Ta2Nb2Ge2C3 (P-3m1) by DFT-r2SCAN → volume of the conventional unit cell (Z = 1) 119.5 Å³
β-Co by RPBE → conventional cell volume (4 atoms) 45.01 Å³, volume per atom 11.25 Å³
body-centered cubic K by DFT-PBE → unit cell volume (2 atoms) 146.4 Å³
orthorhombic Na2MgI4 (Cmmm) by DFT-PBEsol → unit cell volume 499.1 Å³, number of atoms in the cell 14, volume per atom 35.65 Å³
orthorhombic CaPd2Zn3 (Cmcm) by DFT-r2SCAN → unit-cell volume 432.7 Å³, number of atoms in the cell 24
NbNi (R-3m) by DFT-r2SCAN → cell volume (hexagonal axes) 1094 Å³, number of atoms in the cell 78
wurtzite AlSb by DFT-r2SCAN → cell volume V 118.2 Å³, number of atoms in the cell 4
monoclinic Ga5BP6 (Cm) by DFT (LDA) → unit cell volume 433.6 Å³, number of atoms in the cell 24, volume per atom 18.07 Å³
chalcopyrite-type CuPN2 by PET-OMAD-S (machine-learned potential) → unit-cell volume 151.2 Å³, number of formula units Z 4
rock-salt SnSe by r2SCANh → cell volume V (8 atoms) 216.6 Å³
trigonal Pb2GeSi (P3m1) by DFT-PBEsol → cell volume 231.4 Å³, number of formula units Z 2
tetragonal ZrGeSb (P4/nmm) by rev-vdW-DF2 → cell volume (6 atoms) 131.0 Å³